AlGeSe [R-3m]; r²SCAN+rVV10; magnetic moment: 0.00 μB/formula unit
Ti6AlC4 [Pmma]; r2SCAN; magnetic moment: 0.00 μB/formula unit
Ca2AgSi2 [C2/m]; r2SCAN; magnetic moment: 0.00 μB/formula unit
CuMn3O8 [R-3m]; r²SCAN+U; magnetic moment: 0.00 μB/formula unit
Al(OH)2F·H2O [Cmc21]; r²SCAN+rVV10; magnetic moment: 0.00 μB/formula unit
ZrNi3Si2 [P6/mmm]; r2SCAN; magnetic moment: 1.67 μB/formula unit
Tl2Mg3PdO8 [R-3m]; r2SCAN; magnetic moment: 0.00 μB/formula unit
KSr2Mg2S2F5 [I4/mmm]; r²SCAN+rVV10; magnetic moment: 0.00 μB/formula unit
Ra2BaWO6 [Fm-3m]; r2SCAN; magnetic moment: 0.00 μB/formula unit
Ta3Co3N [Fd-3m]; r2SCAN; magnetic moment: 4.67 μB/formula unit
Sr2V6O13 [Cm]; r2SCAN (remark: another spin order may be lower); magnetic moment: 8.00 μB/formula unit
FeNiAs2 [Pmn21]; r2SCAN; magnetic moment: 1.9 μB/formula unit
Cu2Ni3Se8 [C2/m]; PBEsol; magnetic moment: 0.00 μB/formula unit
ZnFeO2 [P4/mmm]; LDA (remark: another spin order may be lower); magnetic moment: 2.70 μB/formula unit
BaPdPtO6 [P312]; r2SCAN; magnetic moment: 0.00 μB/formula unit
MnPt3Zn [C2/c]; r2SCAN; magnetic moment: 0.00 μB/formula unit